Computed values

CrMgO4 [C2/m, No. 12] by r2SCAN -> cell volume 592.3 Å³, number of atoms in the cell 48
ordered Hf0.25Ti0.75C [Pm-3m, No. 221] by r2SCAN -> cell volume 86.32 Å³, number of atoms in the cell 8
P3S2TeY6 [C2/m, No. 12] by LDA -> cell volume 524.8 Å³, number of atoms in the cell 24
LiNa2 [Cmcm, No. 63] by LDA -> cell volume (Z = 4) 343.8 Å³, volume per atom 28.65 Å³
CoCuTiW [Pm, No. 6] by PBEsol -> cell volume (Z = 2) 105.7 Å³
NaTe2Tl [R-3m, No. 166] by BEEF-vdW -> cell volume (hexagonal axes, 12 atoms) 400.2 Å³
SeZn [R3m, No. 160] by r2SCAN -> cell volume (hexagonal axes) 545.9 Å³, number of formula units Z 12
PtPd3Si4 [Amm2] by PBE -> cell volume 234.5 Å³, number of atoms in the cell 16
CMgY3 [Pm-3m, No. 221] by r2SCAN-L -> cell volume (Z = 1) 122.6 Å³
RhPtAs [P-62m] by r2SCAN -> cell volume 137.9 Å³, number of atoms in the cell 9
Ba2BiO6Sb [Cm, No. 8] by r2SCAN -> cell volume (Z = 4) 635.7 Å³
hcp Mg [P6_3/mmc, No. 194] by SCAN -> cell volume 44.95 Å³, number of atoms in the cell 2
Cl4FeNa2 [Pbam, No. 55] by r2SCAN+U -> cell volume 308.1 Å³, number of formula units Z 2
B3CCo8 [C2/m, No. 12] by r2SCAN -> cell volume 218.0 Å³, number of formula units Z 2
15R-SZn [R3m, No. 160] by r2SCANh -> cell volume (hexagonal axes) 587.7 Å³, number of atoms in the cell 30, volume per atom 19.59 Å³
BaLiTe3Y [P2_1/m, No. 11] by PET-MAD-S 1.6+D3(BJ) (machine-learned potential) -> cell volume 399.3 Å³, number of formula units Z 2
B2Ho3Ru7 [R-3m, No. 166] by PBE -> cell volume (hexagonal axes, Z = 3) 558.7 Å³, volume per atom 15.52 Å³
In6S2Se2Te5 [C2/m, No. 12] by rVV10 -> cell volume (30 atoms) 881.5 Å³
B4Hf3Ti [Cmmm, No. 65] by r2SCAN -> cell volume 215.2 Å³, number of formula units Z 2, volume per atom 13.45 Å³
FeNbO6Ti [P4_2nm, No. 102] by r2SCAN+U -> cell volume (Z = 2) 196.2 Å³
As2SrZn2 [P-3m1, No. 164] by r2SCAN -> cell volume 111.8 Å³, number of formula units Z 1
Ge2Ir5Ni2Si2 [P3m1, No. 156] by r2SCAN -> cell volume (11 atoms) 153.6 Å³
t-AlF3 by r2SCAN -> cell volume 747.5 Å³, number of formula units Z 16
Mg4O7Zn3 [R3m, No. 160] by PBE -> cell volume (hexagonal axes, Z = 3) 415.1 Å³